{"formula": "Fe₅SiB₂", "sg": "I4/mcm, #140", "xc": "r²SCAN", "heat capacity at constant volume (50 K) [J/(mol K)]": 15.2, "heat capacity at constant volume (100 K) [J/(mol K)]": 64.8, "heat capacity at constant volume (200 K) [J/(mol K)]": 131.2, "heat capacity at constant volume (298 K) [J/(mol K)]": 160.8, "heat capacity at constant volume (600 K) [J/(mol K)]": 188.0, "heat capacity at constant volume (1000 K) [J/(mol K)]": 195.2}
{"formula": "Sn₂KCl₅", "sg": "I4/mcm, #140", "xc": "r2SCAN+rVV10", "heat capacity at constant volume (50 K) [J/(mol K)]": 94.4, "heat capacity at constant volume (100 K) [J/(mol K)]": 153.6, "heat capacity at constant volume (200 K) [J/(mol K)]": 185.6, "heat capacity at constant volume (298 K) [J/(mol K)]": 192.8, "heat capacity at constant volume (600 K) [J/(mol K)]": 197.6, "heat capacity at constant volume (1000 K) [J/(mol K)]": 199.2}
{"formula": "CaTi3O7", "sg": "Pnma", "xc": "r²SCAN", "heat capacity at constant volume (50 K) [J/(mol K)]": 25, "heat capacity at constant volume (100 K) [J/(mol K)]": 78, "heat capacity at constant volume (200 K) [J/(mol K)]": 158, "heat capacity at constant volume (298 K) [J/(mol K)]": 201, "heat capacity at constant volume (600 K) [J/(mol K)]": 250, "heat capacity at constant volume (1000 K) [J/(mol K)]": 265}
{"formula": "NiCrO4·H2O", "sg": "C2/c", "xc": "r2SCAN+U", "heat capacity at constant volume (50 K) [J/(mol K)]": 20.7, "heat capacity at constant volume (100 K) [J/(mol K)]": 57.6, "heat capacity at constant volume (200 K) [J/(mol K)]": 108.0, "heat capacity at constant volume (298 K) [J/(mol K)]": 136.8, "heat capacity at constant volume (600 K) [J/(mol K)]": 179.1, "heat capacity at constant volume (1000 K) [J/(mol K)]": 198.9}
{"formula": "skutterudite iridium triantimonide (IrSb3)", "xc": "r²SCAN", "heat capacity at constant volume (50 K) [J/(mol K)]": 31.6, "heat capacity at constant volume (100 K) [J/(mol K)]": 68.8, "heat capacity at constant volume (200 K) [J/(mol K)]": 90.0, "heat capacity at constant volume (298 K) [J/(mol K)]": 95.2, "heat capacity at constant volume (600 K) [J/(mol K)]": 98.8, "heat capacity at constant volume (1000 K) [J/(mol K)]": 99.2}
{"formula": "Mg15ZnO16", "sg": "P4/mmm", "xc": "r²SCAN", "heat capacity at constant volume (50 K) [J/(mol K)]": 19, "heat capacity at constant volume (100 K) [J/(mol K)]": 138, "heat capacity at constant volume (200 K) [J/(mol K)]": 432, "heat capacity at constant volume (298 K) [J/(mol K)]": 592, "heat capacity at constant volume (600 K) [J/(mol K)]": 736, "heat capacity at constant volume (1000 K) [J/(mol K)]": 774}
{"formula": "ε-silver vanadium oxide (Ag2V4O11)", "xc": "r²SCAN", "heat capacity at constant volume (50 K) [J/(mol K)]": 66, "heat capacity at constant volume (100 K) [J/(mol K)]": 148, "heat capacity at constant volume (200 K) [J/(mol K)]": 260, "heat capacity at constant volume (298 K) [J/(mol K)]": 320, "heat capacity at constant volume (600 K) [J/(mol K)]": 388, "heat capacity at constant volume (1000 K) [J/(mol K)]": 410}
{"formula": "AgBSe₂", "sg": "I-42d, #122", "xc": "r²SCAN", "heat capacity at constant volume (50 K) [J/(mol K)]": 31.6, "heat capacity at constant volume (100 K) [J/(mol K)]": 55.2, "heat capacity at constant volume (200 K) [J/(mol K)]": 76.8, "heat capacity at constant volume (298 K) [J/(mol K)]": 86.8, "heat capacity at constant volume (600 K) [J/(mol K)]": 96.0, "heat capacity at constant volume (1000 K) [J/(mol K)]": 98.4}
{"formula": "VCrO₃", "sg": "R-3, #148", "xc": "r2SCAN+U", "heat capacity at constant volume (50 K) [J/(mol K)]": 4.0, "heat capacity at constant volume (100 K) [J/(mol K)]": 23.5, "heat capacity at constant volume (200 K) [J/(mol K)]": 66.0, "heat capacity at constant volume (298 K) [J/(mol K)]": 90.5, "heat capacity at constant volume (600 K) [J/(mol K)]": 114.5, "heat capacity at constant volume (1000 K) [J/(mol K)]": 121.0}
{"formula": "VBa₂O₄", "sg": "P2₁/c, #14", "xc": "r2SCAN+U", "heat capacity at constant volume (50 K) [J/(mol K)]": 43.4, "heat capacity at constant volume (100 K) [J/(mol K)]": 86.8, "heat capacity at constant volume (200 K) [J/(mol K)]": 126.7, "heat capacity at constant volume (298 K) [J/(mol K)]": 145.6, "heat capacity at constant volume (600 K) [J/(mol K)]": 165.2, "heat capacity at constant volume (1000 K) [J/(mol K)]": 170.8}
{"formula": "NbRhO₄", "sg": "P2/c, #13", "xc": "r²SCAN", "heat capacity at constant volume (50 K) [J/(mol K)]": 10.8, "heat capacity at constant volume (100 K) [J/(mol K)]": 37.2, "heat capacity at constant volume (200 K) [J/(mol K)]": 84.0, "heat capacity at constant volume (298 K) [J/(mol K)]": 110.4, "heat capacity at constant volume (600 K) [J/(mol K)]": 137.4, "heat capacity at constant volume (1000 K) [J/(mol K)]": 145.2}
{"formula": "ZnFeF4", "sg": "Cmmm", "xc": "r2SCAN+U", "heat capacity at constant volume (50 K) [J/(mol K)]": 23.4, "heat capacity at constant volume (100 K) [J/(mol K)]": 64.8, "heat capacity at constant volume (200 K) [J/(mol K)]": 111.6, "heat capacity at constant volume (298 K) [J/(mol K)]": 129.6, "heat capacity at constant volume (600 K) [J/(mol K)]": 144.0, "heat capacity at constant volume (1000 K) [J/(mol K)]": 147.6}